Computed values

Q: What does r²SCAN give for Ti5Si2C3 (space group R-3m)?
A: The shear modulus is 142 GPa and the Young's modulus is 340 GPa.

Task: estimate the r2SCAN+SOC result for KY2CuS4 (space group Cmcm) (remark: The undoped crystal's own electrons and holes change the coefficient by 10 μV/K or more up to 10¹⁸ per cm³ at 900 K, and the second set's often at heavier doping and lower temperature too. Those values hang on the gap, and on giving electrons and holes the same relaxation time. r2SCAN usually makes a gap too narrow).
Answer: undoped conductivity over relaxation time (600 K) 6.9e-05 ×10¹⁸ per Ω m s and undoped conductivity over relaxation time (900 K) 0.0061 ×10¹⁸ per Ω m s

Task: estimate the r²SCAN result for ScNbFe (space group Amm2).
Answer: net magnetic moment 0.4 μB per atom

Task: estimate the r²SCAN result for the (109) surface of Hg2In4Sn3 (space group I4/mmm).
Answer: work function 4.0 eV

Q: What does r2SCAN+rVV10 give for ZrSn₂Se₆ (space group C2/m)?
A: The volume is 26 Å³ per atom.

Q: What does r²SCAN give for Sr₂AgAu₄Ga₃ (space group P-4m2)?
A: The shear modulus is 15.6 GPa, the Young's modulus is 43.8 GPa, the Poisson ratio is 0.40, the density is 9.74 g/cm³, the hydrostatic bulk modulus is 74.3 GPa and the universal anisotropy index is 1.1.

Q: What does r²SCAN give for PuB₆ (space group Pm-3m)?
A: The colour CIELAB (L*) is 63, the colour CIELAB (a*) is 4, the colour CIELAB (b*) is 3 and the colour CIELAB (C*) is 5.

Task: estimate the r2SCAN+rVV10 result for La₂Sb (space group I4/mmm).
Answer: net magnetic moment 0.3 μB per atom

Q: What does r²SCAN give for Fe₃Co (space group Cmmm)?
A: The electrons per atom (filled shells, Fe 3d) is 6.8, the band centre from the Fermi level (filled shells, Fe 3d) is -2.55 eV, the electrons per atom (filled shells, Co 3d) is 7.8 and the band centre from the Fermi level (filled shells, Co 3d) is -2.59 eV.

Q: What does PET-OMat-S (machine-learned potential) give for CsErS₂ (space group R-3m)?
A: The volume is 29 Å³ per atom.

Task: estimate the r2SCAN+rVV10 result for amorphous Si68Ca26Mg6 oxide (remark: a learned potential made the glass).
Answer: Cahill-Pohl minimum thermal conductivity at 300 K 1.0 W/(m K), Cahill-Pohl minimum thermal conductivity at high temperature 1.2 W/(m K), longitudinal speed of sound 5.65 km/s and transverse speed of sound 3.20 km/s

Task: estimate the r²SCAN result for matlockite-type PrOCl.
Answer: rms displacement along one axis at 0 K (Pr) 0.032 Å, rms displacement along one axis at 0 K (O) 0.054 Å and rms displacement along one axis at 0 K (Cl) 0.058 Å

Q: What does DD-RSH-CAM give for a vacant copper site (Va_Cu) in CuHg₂AlTe₄ (space group Pmn2₁)?
A: The transition level above valence band (0/-1) is 0.03 eV and the transition level below conduction band (0/-1) is 1.28 eV.

Q: What does r²SCAN give for AgIn (space group Pnma)?
A: The bulk modulus is 65 GPa.

Task: estimate the PBEsol result for Na₃UO₄ (space group I4/mmm).
Answer: lowest optical phonon at the zone centre (negative if imaginary) -62.48 cm⁻¹

Task: estimate the r²SCAN result for a (11-20) slab of CoAg₂Cu (space group R3m) (t_film = 8.1 Å).
Answer: density of states within about 0.2 eV of the Fermi level 0.410 states/eV per atom, spin polarisation near the Fermi level -27.44 % and largest spin moment on one atom 2.048 μB

Task: estimate the r2SCAN with HSE06 band edges result for interstitial H in Zn3P2S8 (space group P-4n2).
Answer: zero phonon line (hole capture at charge -1) 1.76 eV, relaxation energy (hole capture at charge -1) 0.62 eV, emission peak if radiative (hole capture at charge -1) 1.14 eV and emission width at 300 K (hole capture at charge -1) 0.46 eV

Q: What does r²SCAN give for Hf₃Zr₃GeSb₂ (space group P-62m)?
A: The states at Fermi level with spin-orbit coupling is 0.34 per eV per atom.

Q: What does r²SCAN give for KGeClF2 (space group P21/m)?
A: The distance to the next valence band is 0.16 eV.

Task: estimate the MS0 result for Ba₂CaF₆ (space group Immm).
Answer: formation energy -4.0 eV per atom

Task: estimate the rVV10 result for brownmillerite Ca₂Fe₂O₅.
Answer: spin moment of Fe 3.43 μB
In the lab, Ca2Fe2O5 (Pnma) shows an ordered moment of 4.5 μB (for Fe, 4.2 K).

Q: What does r²SCAN give for a vacancy of O next to a vacancy of Si in HfSiO4 (space group I41/amd) (remark: v_O–v_Si can rearrange into a lower defect)?
A: The transition level above valence band (-2/-3) is 5.19 eV.

Task: estimate the r²SCAN result for La2Rh4GaGe3 (space group P-4m2).
Answer: plasma frequency 3.69 eV, rms Fermi velocity 3.88 ×10⁵ m/s, resistivity times mean free path 15.2 ×10⁻¹⁶ Ω m², lowest plasma frequency 2.05 eV, highest plasma frequency 4.29 eV and resistivity times mean free path along best axis 11.5 ×10⁻¹⁶ Ω m²

Q: What does r2SCAN+SOC give for electrons in the conduction band of AgMg₂InTe₄ (space group I-42m)?
A: The Seebeck coefficient at 300 K (doping 1e+18 per cm³) is -267 μV/K, the Seebeck coefficient at 300 K (doping 1e+19 per cm³) is -108 μV/K, the Seebeck coefficient at 300 K (doping 1e+20 per cm³) is -67 μV/K and the Seebeck coefficient at 300 K (doping 1e+21 per cm³) is -30 μV/K.

Task: estimate the r²SCAN result for CsAsP₂O₈ (space group P-3).
Answer: electron density of states mass 1.4 m_e, effective density of conduction states at 300 K 4.2e+19 per cm³, distance to the next conduction band 2.96 eV, hole mass 3.9 m_e, hole density of states mass 6.5 m_e and effective density of valence states at 300 K 4.1e+20 per cm³

Task: estimate the r²SCAN result for MgZr₄Co₅ (space group P4/mmm).
Answer: resistivity times mean free path along worst axis 46.9 ×10⁻¹⁶ Ω m² and spin polarisation of current 34 %

Task: estimate the PBEsol result for NbWCr₂ (space group Fm-3m) (fixed VWCr₂ cell).
Answer: density of states within about 0.2 eV of the Fermi level 0.592 states/eV per atom, mean Fermi velocity 5.468 10⁵ m/s and largest spin moment on one atom 0.000 μB

Task: estimate the DD-RSH-CAM result for RbBrCl₂ (space group R-3m).
Answer: calculated band gap 5.4 eV

Task: estimate the rMS-RPBEl result for neutral bismuth on the palladium site (Bi_Pd) (site 1 of 4) in HfPd₉Bi₂ (space group P4/mmm) (relative to the pure elements, supercell of 24 atoms) (remark: doubtful: it includes the strain energy of another functional's geometry).
Answer: formation energy 3.1 eV

Task: estimate the HSE06 result for C24H48N2O2 (space group P-1).
Answer: calculated band gap 6.0 eV

Q: What does r²SCAN give for YMgPd₅As₂ (space group P4/mmm)?
A: The calculated band gap is 0.0 eV.

Task: estimate the r2SCAN+U+rVV10 result for Rb₂TlTiI₆ (space group P-1).
Answer: mean electron effective mass 11.00 electron masses